DFT results

SrPtGa in P$\bar{6}$m2, mercury dopant on a gallium site, 1 in every 8 substituted / LDA (remark: doubtful: it includes the strain energy of another functional's geometry) / substitution energy 0.41 eV
TaNb$_{4}$Se$_{2}$S$_{2}$ in C2/m, bromine dopant on a sulfur site, 1 in every 6 substituted / SOGGA / substitution energy 2.13 eV
TiGeN2O in Cc, Ga substituting for Ge, 1 in 6 / optPBE-vdW (remark: doubtful: it includes the strain energy of another functional's geometry) / substitution energy 1.10 eV
rutile stannic oxide, platinum dopant on a tin site, 1 in every 8 substituted / MACE-MPA-0 (machine-learned potential) / substitution energy 3.90 eV
NbW$_{2}$MoB$_{4}$ in Amm2, aluminum dopant on a boron site (site 1 of 3), 1 in every 12 substituted / PET-OMat-S (machine-learned potential) / substitution energy 2.70 eV
La$_{6}$SbTe$_{3}$S$_{2}$ in C2/m, phosphorus dopant on a sulfur site, 1 in every 6 substituted / PBEsol / substitution energy 0.96 eV
Si in Ia-3, Ag substituting for Si, 1 in 64 / r2SCAN+rVV10 (remark: doubtful) / substitution energy 1.60 eV
FeSeO$_{3}$F in P2$_{1}$/c, nitrogen dopant on an oxygen site (site 1 of 3), 1 in every 24 substituted / r2SCAN+rVV10 (remark: not the ground state; doubtful: it includes the strain energy of another functional's geometry) / substitution energy 4.14 eV
Pd2Si in P31m, Ga substituting for Pd (11-fold site), 1 in 18 / r2SCAN (remark: doubtful: it includes the strain energy of another functional's geometry) / substitution energy 1.34 eV
c-boron nitride, iron dopant on a boron site, 1 in every 27 substituted / SevenNet-0+D3(BJ) (machine-learned potential) / substitution energy 7.58 eV
LiSrBi in P4/nmm, cadmium dopant on a lithium site, 1 in every 8 substituted / r2SCAN / substitution energy 1.42 eV
Sb$_{4}$Te$_{3}$ in R$\bar{3}$m, niobium dopant on an antimony site (6-fold site), 1 in every 28 substituted / r2SCAN+rVV10 / substitution energy -0.29 eV
TbNiBC in P4/nmm, palladium dopant on a nickel site, 1 in every 8 substituted / r2SCAN (remark: doubtful: it includes the strain energy of another functional's geometry) / substitution energy -0.01 eV
Fe$_{6}$AlSi in P4/mmm, germanium dopant on a silicon site, 1 in every 4 substituted / PBEsol / substitution energy 0.66 eV
Pt$_{5}$GaBi in P4/mmm, arsenic dopant on a bismuth site, 1 in every 4 substituted / HSE06 / substitution energy -0.23 eV
cubic perovskite BaNbO$_{3}$, cadmium dopant on a niobium site, 1 in every 8 substituted / r2SCAN (remark: doubtful) / substitution energy 2.79 eV
CdZn2S3 in Imm2, In substituting for Cd, 1 in 5 / r2SCAN+D3(BJ) / substitution energy 1.42 eV
HfTi$_{3}$C$_{2}$N$_{2}$ in P4/mmm, tin dopant on a titanium site (next to 4 C and 2 N), 1 in every 12 substituted / r2SCAN / substitution energy 6.19 eV
Rb$_{2}$LiAlH$_{6}$ in Fm$\bar{3}$m, cesium dopant on a rubidium site, 1 in every 8 substituted / PET-OMat-S (machine-learned potential) / substitution energy 0.17 eV
SrCuO$_{2}$ in Cmcm, molybdenum dopant on a copper site, 1 in every 8 substituted / r2SCAN (remark: doubtful: the cells may be in different spin or electronic states, so their differences needn't come from the stated change) / substitution energy -0.71 eV
IGZO in R3m, lead dopant on an indium site, 1 in every 4 substituted / r2SCAN / substitution energy 2.79 eV
Sr2SnO4 in Cmce, In substituting for Sn, 1 in 4 / WC (remark: doubtful: it includes the strain energy of another functional's geometry) / substitution energy 2.29 eV
Ga8Te4Se3S in P1, I substituting for Se (site 2 of 3), 1 in 6 / LDA (remark: doubtful: it includes the strain energy of another functional's geometry) / substitution energy 0.80 eV
Sr$_{2}$TiRuO$_{6}$ in Fm$\bar{3}$m, lanthanum dopant on a strontium site, 1 in every 8 substituted / PBEsol / substitution energy -1.62 eV